r2SCAN predicts that hexagonal As2NiTi2 (space group P6_3/mmc, hexagonal) has a reflectivity (450 nm) of 43 %, a reflectivity (550 nm) of 52 %, a reflectivity (633 nm) of 49 % and a reflectivity (650 nm) of 49 %.
r2SCAN+rVV10 gives monoclinic C14H6S4 (space group C2/c, monoclinic) a formation energy relative to the convex hull of 196 meV per atom, a cohesive energy of 5.48 eV/atom and a calculated density of 1.73 g/cm³.
r2SCAN gives HfZrCSe (space group P63mc) a size of the Zr NMR quadrupolar coupling CQ of 7.18 MHz, a Zr NQR frequency ν_NQR (highest line) of 2.16 MHz, a main component Vzz of the EFG tensor at C of 0.28 ×10²¹ V/m², a quadrupole asymmetry parameter for carbon of 0.00, a main component Vzz of the EFG tensor at Se of 7.98 ×10²¹ V/m² and a quadrupole asymmetry parameter for selenium of 0.00.
LDA gives tetragonal MgZnZr2 (space group P4/mmm, tetragonal) a D(E) averaged from about 0.2 eV below to about 0.2 eV above EF of 0.871 states/eV per atom.